DFT results

hexagonal Pt₂Si₃ [P6₃/mmc, No. 194] was studied in LAK, where its cell volume (Z = 2) equals 160.9 Å³ and its volume per atom equals 16.09 Å³.
Sr3Au2Sn2Pb2 [Cm] was studied in SOGGA, where its unit-cell volume equals 510.7 Å³ and its number of formula units Z equals 2.
monoclinic TaGa₂Cu₂Se₅ [Cm, No. 8] was studied in r2SCAN+rVV10, where its cell volume (80 atoms) equals 1708 Å³ and its volume per atom equals 21.35 Å³.
rhombohedral Y₃Ge₂ [R3̄m, No. 166] was studied in r2SCAN+D3(BJ), where its unit cell volume (hexagonal axes, 15 atoms) equals 447.2 Å³.
orthorhombic Zn₃AuLa [Cmcm, No. 63] was studied in DFT-r2SCAN, where its conventional cell volume equals 399.0 Å³, its number of atoms in the cell equals 20 and its volume per atom equals 19.95 Å³.
monoclinic potassium tetrafluoroargentate(II) [C2/m, No. 12] was studied in r2SCAN+D3(BJ), where its conventional cell volume equals 229.8 Å³, its number of atoms in the cell equals 14 and its volume per atom equals 16.41 Å³.
cubic FeCrV₂ [Fm3̄m, No. 225] was studied in DFT-HSE06, where its cell volume V equals 185.5 Å³, its number of formula units Z equals 4 and its volume per atom equals 11.60 Å³.
Within DFT-r2SCAN, orthorhombic Au₄Mn [Immm, No. 71] is found to have a conventional cell volume (Z = 2) of 172.0 Å³.
monoclinic Ir₂NiV₃ [C2/m, No. 12] was studied in DFT-PBEsol, where its cell volume V equals 154.0 Å³, its number of formula units Z equals 2 and its volume per atom equals 12.83 Å³.
Within PET-OMat-S (machine-learned potential), Cd2Zn3HgS5Te [P1] is found to have a volume of the unit cell (Z = 1) of 294.1 Å³ and a volume per atom of 24.51 Å³.
Li3BO3 [P21/c] was studied in DFT (LDA), where its conventional cell volume (28 atoms) equals 228.8 Å³.
Within DFT (LDA), A15 CoV₃ is found to have a volume of the unit cell of 94.34 Å³ and a number of atoms in the cell of 8.
rhombohedral PtTiSnSe₆ [R3, No. 146] was studied in DFT (LDA) (remark: doubtful: it relaxed to a cell whose proportions differ from the given one's by over 8%), where its volume of the conventional unit cell (hexagonal axes, 27 atoms) equals 588.1 Å³.
Within r2SCAN+rVV10, monoclinic La₄O₅Se₂ [C2/m, No. 12] is found to have a cell volume V (22 atoms) of 422.4 Å³.
triclinic AlZnCdHgCuTe₅ [P1, No. 1] was studied in r2SCAN+rVV10, where its cell volume V (10 atoms) equals 300.6 Å³.
Within DFT-PBE, monoclinic FeMg₂B₆ [C2/m, No. 12] is found to have a cell volume V of 159.7 Å³ and a number of atoms in the cell of 18.
Within DFT-PBE, rhombohedral SnGe₃ [R3m, No. 160] is found to have a cell volume (hexagonal axes) of 323.4 Å³ and a number of formula units Z of 3.
rhombohedral SnZrO₃ [R3̄, No. 148] was studied in r2SCAN+rVV10, where its cell volume (hexagonal axes, Z = 6) equals 516.9 Å³ and its volume per atom equals 17.23 Å³.
Within DFT-r2SCAN, tetragonal Mo₇Nb [I4/mmm, No. 139] is found to have a cell volume of 254.5 Å³, a number of atoms in the cell of 16 and a volume per atom of 15.91 Å³.
rhombohedral NiCo₃Fe [R3m, No. 160] was studied in DFT-PBEsol, where its unit-cell volume (hexagonal axes, 15 atoms) equals 157.8 Å³ and its volume per atom equals 10.52 Å³.
Within HSEsol, hexagonal Zn₂Ni₃La [P6/mmm, No. 191] is found to have a unit cell volume (6 atoms) of 89.57 Å³ and a volume per atom of 14.93 Å³.
cubic Cr₄MgCoO₈ [F4̄3m, No. 216] was studied in DFT-PBEsol (remark: not the ground state), where its unit cell volume (56 atoms) equals 574.2 Å³.
Within DFT-HSE06, tetragonal PdTaHg [P4/nmm, No. 129] is found to have a unit cell volume (6 atoms) of 110.4 Å³.
Within SevenNet-l3i5 (machine-learned potential), rhombohedral lead metagermanate [R3c, No. 161] is found to have a cell volume (hexagonal axes) of 354.8 Å³, a number of formula units Z of 6 and a volume per atom of 11.83 Å³.
K4SnO4 [P-1] was studied in MACE-MPA-0 (machine-learned potential), where its conventional cell volume (18 atoms) equals 381.1 Å³.
trigonal MnAgSbCl₆ [P3̄1c, No. 163] was studied in r2SCAN+U+rVV10, where its unit-cell volume (18 atoms) equals 445.9 Å³.
hexagonal Al₃CuWTa [P6₃mc, No. 186] was studied in DFT-r2SCAN, where its volume of the unit cell equals 171.8 Å³ and its number of formula units Z equals 2.
Within DFT-r2SCAN, cubic AgCu₄Zr [F4̄3m, No. 216] is found to have a unit cell volume of 333.6 Å³, a number of atoms in the cell of 24 and a volume per atom of 13.90 Å³.
PrAlO3 [R-3c] was studied in revPBE+D3, where its cell volume V (hexagonal axes, 30 atoms) equals 323.7 Å³.
Ba2(BO3)(NO3) [P21/m] was studied in DFT-r2SCAN, where its volume of the conventional unit cell equals 330.2 Å³, its number of formula units Z equals 2 and its volume per atom equals 16.51 Å³.
tetragonal AgVZr [P4/nmm, No. 129] was studied in DFT-r2SCAN, where its unit cell volume equals 106.9 Å³ and its number of formula units Z equals 2.
tetragonal In₂SbBi [P4mm, No. 99] was studied in DFT (LDA), where its unit cell volume (Z = 1) equals 112.4 Å³.